Pt | lab-measured | Sommerfeld coefficient 6.63 mJ/(mol K²)
Na0.62CoO2 | lab-measured | Sommerfeld coefficient 26.1 mJ/(mol K²)
LaCo2P2 | lab-measured | Sommerfeld coefficient 19 mJ/(mol K²)
NbC0.770 (pressed powder) | lab-measured | Sommerfeld coefficient 2.11 mJ/(mol K²)